As₄SeS₂ in Pnma was studied in r2SCAN+rVV10, where its volume of the unit cell (28 atoms) equals 752.1 Å³. AgZn3 in R-3m was studied in r2SCAN, where its volume of the unit cell (hexagonal axes, 12 atoms) equals 180.5 Å³. Li₂TaNbO₆ in R-3 was studied in CHGNet 0.3.0 (machine-learned potential), where its volume of the unit cell (hexagonal axes) equals 332.4 Å³ and its number of atoms in the cell equals 30. HgGaSbTe in R3m was studied in HSE06+D3, where its volume of the unit cell (hexagonal axes, 12 atoms) equals 363.6 Å³. Y₂Zn₄AlGa₃ in C222 was studied in PBEsol, where its volume of the unit cell equals 351.8 Å³ and its number of formula units Z equals 2. Within MACE-MPA-0 (machine-learned potential), V7Cu in Im-3m is found to have a volume of the unit cell of 209.1 Å³ and a number of formula units Z of 2. Within rev-vdW-DF2, Sn in Pm-3m is found to have a volume of the unit cell (1 atom) of 29.16 Å³. Ba₈Hf₃Sb₄O₂₄ in I4/mmm was studied in r2SCAN, where its volume of the unit cell (78 atoms) equals 1134 Å³. Within MACE-MPA-0 (machine-learned potential), YPdAsP in P4/nmm is found to have a volume of the unit cell of 151.5 Å³ and a number of atoms in the cell of 8. Within r2SCAN, Rb₂TiTeO₆ in R3 is found to have a volume of the unit cell (hexagonal axes) of 477.9 Å³ and a number of atoms in the cell of 30. CuFe₃Ni₃ in R3m was studied in r2SCAN, where its volume of the unit cell (hexagonal axes, Z = 3) equals 237.1 Å³. Within r2SCAN, Hf₂Pd₉Au in P4/mmm is found to have a volume of the unit cell (12 atoms) of 189.0 Å³ and a volume per atom of 15.75 Å³.